Simulation summary

Crystal; Symmetry; Functional; Remark; Result
PuO₂(SO₄) (plutonyl(VI) sulfate); C2/c, #15; r2SCAN+rVV10; -; "volume of the unit cell 485.1 Å³; number of formula units Z 4"
TlCa(NO₂)₃; Cm, #8; HSE06; -; volume of the unit cell (Z = 2) 362.3 Å³
CdIn₂GeO₆; R3, #146; SevenNet-l3i5 (machine-learned potential); -; unit-cell volume (hexagonal axes, Z = 3) 375.7 Å³
Ba₂CaO₃; P-3m1, #164; SevenNet-0+D3(BJ) (machine-learned potential); -; "unit cell volume (Z = 1) 111.9 Å³; volume per atom 18.65 Å³"
GaH2(BH4); Cmcm; r2SCAN+D4; -; "volume of the unit cell 373.8 Å³; number of atoms in the cell 32"
InN; P-6m2; LDA; -; cell volume V (Z = 2) 61.22 Å³
tetragonal barium tungsten oxide; -; PET-OMat-S (machine-learned potential); -; "unit-cell volume 424.3 Å³; number of formula units Z 4"
In₂Ga₃AlAs₆; Cm, #8; MACE-MPA-0 (machine-learned potential); -; "cell volume 615.3 Å³; number of formula units Z 2; volume per atom 25.64 Å³"
Ca2Zn3Se4Te; R3m; PET-MAD-S 1.6 (machine-learned potential); -; "cell volume V (hexagonal axes) 854.0 Å³; number of atoms in the cell 30; volume per atom 28.47 Å³"
Sc8In23MoS48; R3; r²SCAN; -; "unit cell volume (hexagonal axes, Z = 3) 5268 Å³; volume per atom 21.95 Å³"
MoCu5; Cmmm; r²SCAN; -; unit-cell volume (12 atoms) 147.2 Å³
Ca2AlO4; I4/mmm; r2SCAN+rVV10; -; "unit cell volume (14 atoms) 159.0 Å³; volume per atom 11.36 Å³"
PtNi15; P-6m2; EAM (force field); -; "conventional cell volume (Z = 1) 176.7 Å³; volume per atom 11.04 Å³"
Cs₁₂HfSiTe₂F₁₆; R-3m, #166; r2SCAN+rVV10; -; "unit-cell volume (hexagonal axes) 2441 Å³; number of formula units Z 3"
Hf₂Se (dihafnium selenide); P6₃/mmc, #194; HISS; -; "cell volume 124.5 Å³; number of formula units Z 2; volume per atom 20.74 Å³"
CaZnFe₂Ti₄O₁₂; Immm, #71; r2SCAN+U; -; "volume of the unit cell 416.4 Å³; number of atoms in the cell 40; volume per atom 10.41 Å³"
HfAg₂; P4/nmm, #129; rev-vdW-DF2; -; "unit-cell volume 112.7 Å³; number of atoms in the cell 6"
Ca₃Co₂Ga₉; Immm, #71; r²SCAN; -; "conventional cell volume 497.3 Å³; number of atoms in the cell 28"
14H-carborundum; -; PET-MAD-S 1.6 (machine-learned potential); -; volume of the unit cell (Z = 14) 289.8 Å³
Hf2ZrNbTi4Si8; Pmm2; PET-OMat-S (machine-learned potential); -; "volume of the conventional unit cell 258.4 Å³; number of atoms in the cell 16; volume per atom 16.15 Å³"
SrFeN₂; P-1, #2; r²SCAN; -; volume of the unit cell (Z = 4) 229.8 Å³
ZnO (zinc monoxide); -; MACE-MPA-0+D3(BJ) (machine-learned potential); -; unit cell volume (4 atoms) 48.62 Å³
Y₃GeTe₂; C2/m, #12; SevenNet-l3i5 (machine-learned potential); -; "unit cell volume (Z = 2) 341.3 Å³; volume per atom 28.45 Å³"
cubic barium lead oxide; Pm-3m, #221; LDA; -; "volume of the conventional unit cell 77.84 Å³; number of atoms in the cell 5"
beta-LaSc₃B₄O₁₂; -; MACE-MPA-0+D3(BJ) (machine-learned potential); -; "volume of the unit cell (hexagonal axes) 672.4 Å³; number of formula units Z 3"
Co₂Ni₂PdPt₅Cu₆; P1, #1; r²SCAN; -; "unit cell volume (16 atoms) 206.6 Å³; volume per atom 12.91 Å³"
In₃GaAs₃P; Cm, #8; PET-MAD-S 1.6+D3(BJ) (machine-learned potential); -; "unit-cell volume 413.8 Å³; number of atoms in the cell 16; volume per atom 25.86 Å³"
MnWO₃; R-3, #148; r2SCAN+U; -; "unit cell volume (hexagonal axes, Z = 6) 352.8 Å³; volume per atom 11.76 Å³"
La₃Mn₂O₇; I4/mmm, #139; PBEsol; doubtful; "volume of the unit cell 295.3 Å³; number of atoms in the cell 24"
HfZr₂TiS₆O₂; C2, #5; PBEsol; -; "unit cell volume 511.6 Å³; number of formula units Z 2"
ScH₂F; P4/mmm, #123; PW91; -; "volume of the unit cell 61.14 Å³; number of formula units Z 1"
Na₂CuCdF₇; Imma, #74; HSE06; -; cell volume (Z = 4) 590.0 Å³